Computed values

At the GGA-PBEsol level, Sn [Pm-3m] shows a cell volume of 27.94 Å³, a number of atoms in the cell of 1 and a volume per atom of 27.94 Å³.
According to LAK, K2PbBr6 [I4/m] has a cell volume (18 atoms) of 609.1 Å³ and a volume per atom of 33.84 Å³.
At the optB86b-vdW level, rhombohedral YOCl shows a cell volume (hexagonal axes) of 344.3 Å³, a number of atoms in the cell of 18 and a volume per atom of 19.13 Å³.
According to r2SCAN+rVV10, Cd3Zn3S4Se2 [Cm] has a cell volume (Z = 2) of 552.1 Å³.
At the r²SCAN level, CuInTe2 [Pmn21] shows a cell volume (Z = 2) of 243.8 Å³.
According to r²SCAN, CaB2C6 [P6/mmm] has a cell volume of 103.2 Å³ and a number of formula units Z of 1.
At the LDA level, IrAgCuGa [F-43m] shows a cell volume of 216.6 Å³, a number of formula units Z of 4 and a volume per atom of 13.54 Å³.
According to r²SCAN, Cr2Ga [I4/mmm] has a cell volume (6 atoms) of 81.42 Å³.
According to MACE-MPA-0 (machine-learned potential), V3CN2 [Amm2] has a cell volume of 115.1 Å³ and a number of atoms in the cell of 12.
At the MACE-MPA-0 (machine-learned potential) level, TiSnSi2O8 [P3] shows a cell volume of 233.6 Å³, a number of formula units Z of 1 and a volume per atom of 19.47 Å³.
At the LDA level, VTaSi2 [Pmmm] shows a cell volume of 55.39 Å³, a number of atoms in the cell of 4 and a volume per atom of 13.85 Å³.
According to GGA-PBEsol, L12 TiCo3 [Pm-3m] has a cell volume of 44.95 Å³, a number of atoms in the cell of 4 and a volume per atom of 11.24 Å³.
At the GGA-PBEsol level, β-MoSi2 [P6222] shows a cell volume (Z = 3) of 118.9 Å³.
At the GGA-PBE level, Sn3C [R3m] shows a cell volume (hexagonal axes) of 284.9 Å³ and a number of formula units Z of 3.
At the r²SCAN level, LaNbN2 [Pnma] shows a cell volume of 225.9 Å³ and a number of formula units Z of 4.
According to MACE-MPA-0 (machine-learned potential), YZrIr2Ga [F222] has a cell volume (20 atoms) of 398.0 Å³ and a volume per atom of 19.90 Å³.